Computed values

Crystal	Symmetry	Case	Method	Remark	Result
Cs3AuS2	R-3c	-	r2SCAN+rVV10	-	E_f -1.1 eV per atom
CaMg2ZnF8	Cmmm	T/K = 600	r²SCAN	-	κ_lat 3.3 W/(m K); isotopically pure κ_ph 3.3 W/(m K); κ_lat (grain size 100 nm) 3.0 W/(m K); phonon thermal diffusivity 1.0 mm²/s; constant-volume heat capacity 3.24 MJ/(m³ K); heat-capacity-weighted anharmonic phonon linewidth as a percentage of frequency 7.1
LaCo4Ge4	I4/m	-	r²SCAN	-	mean Bader charge on lanthanum atoms 1.51 e; mean Bader charge on cobalt atoms -0.15 e; mean Bader charge on germanium atoms -0.23 e
SrPd4Zn8	I4/mmm	-	r²SCAN	-	CIE L* 85; a* 0.00; CIELAB b* 10; C*_ab 10
Rh4AgGa5	P4/mmm	-	r²SCAN	-	single-crystal elastic constant C11 243 GPa; single-crystal elastic constant C12 124 GPa; single-crystal elastic constant C13 139 GPa; single-crystal elastic constant C33 176 GPa; single-crystal elastic constant C44 41.7 GPa; single-crystal elastic constant C66 55.4 GPa
CdZnTe2(100) [zincblende (110)]/InGaP2(112) [zincblende (110)]	-	-	r2SCAN+rVV10 with HSE06 band edges	-	ΔE_v (CdZnTe2 relative to InGaP2) -0.30 eV; ΔE_c (CdZnTe2 relative to InGaP2) -0.55 eV
Sr3BN3	P4/mmm	-	r2SCAN with spin–orbit coupling	The undoped crystal's own electrons and holes change the coefficient by 10 μV/K or more up to 10¹⁸ per cm³ at 900 K, and the second set's often at heavier doping and lower temperature too. Those values hang on the gap, and on giving electrons and holes the same relaxation time. r2SCAN usually makes a gap too narrow. HSE06 gives these bands a gap of 1.30 eV	600 K intrinsic carrier concentration 1.3e+16 cm⁻³; 900 K intrinsic carrier concentration 3.9e+17 cm⁻³
SrLuCuS3	Cmcm	S vacancy (VS), at (0, 0.37, 0.56), Wyckoff 8f	r2SCAN with HSE06 band edges	further charges may be stable	ε(2+/+) − E_v 1.10 eV; E_c − ε(2+/+) 1.17 eV; ε(+/0) − E_v 1.36 eV; E_c − ε(+/0) 0.90 eV